First-principles data

Formula & Space group & Method & Remark & Magnetic moment [μB per formula unit] \\
\hline
BaNi2Ge2 & I4/mmm & r²SCAN & - & 0.00 \\
LaRhSb & F-43m & r²SCAN & the magnetic order is undecided & 0.54 \\
MnB2 & Cmmm & r2SCAN+rVV10 & not the ground state & 2.66 \\
WC & P6_3/mmc & r²SCAN & - & 0.00 \\
Cs3AcAsO3(AsO4) & P3m1 & r²SCAN & - & 0.00 \\
NiV2MoO6 & R3 & GGA-PBEsol & not the ground state & 0.50 \\
La2NiRuO6 & R-3 & r2SCAN+U & - & 0.00 \\
Eu2O2Se & P-3m1 & HSE & - & 12.0 \\
Cu3ScO6 & P2_1/c & r²SCAN & - & 0.00 \\
Bi7ScSb8O32 & C2 & r²SCAN & - & 0.00 \\
Zr8N9 & P6_3/mmc & r²SCAN & - & 0.00 \\
Ti2Ta3C4O & R-3m & r²SCAN & - & 0.00 \\
In3GaP4 & P-43m & r2SCAN+rVV10 & - & 0.00 \\
Mn2CoSi3 & Cmmm & r²SCAN & not the ground state & 4.74 \\
Na2PbVCl8 & P2/m & r2SCAN+U+rVV10 & - & 0.00 \\
MgTi2(PO4)3 & R-3c & r2SCAN+U & - & 1.00 \\
Ti4NbCo5 & P4/mmm & WC & - & 1.62 \\
BaRuO3 & P321 & r²SCAN & - & 0.00 \\
LiPtBe2 & Fm-3m & GGA-PBE & - & 0.00 \\
Na4MgWN4 & I222 & HSE & - & 0.00 \\
V4HO3 & Pm-3m & r²SCAN & - & 0.00 \\
MgZnBeO3 & C2/c & r²SCAN & - & 0.00 \\
Ba8Sr5Au4Si2 & Immm & GGA-PBE & - & 0.00 \\
LiSc6B8N3 & P-3m1 & r²SCAN & - & 0.00 \\
K5UO5 & C2/m & r2SCAN+U & - & 0.00 \\
Zr3Pt10Au2 & P3m1 & GGA-PBEsol & - & 0.00 \\
Ta5CN4 & Amm2 & r²SCAN & - & 0.31 \\
monoclinic Co3Se4 & - & r2SCAN+SOC & other calculations of this phase find no net moment & 2.41 \\
ScOI & Pmmn & r2SCAN+D4 & - & 0.00 \\
VSn2Pt2S10 & P-3m1 & PBEsol+SOC & - & 0.01 \\
RbAgCoCl6 & C2 & r2SCAN+U+rVV10 & - & 0.00 \\
CoO & P4_2/mmc & r2SCAN+U & - & 0.00 \\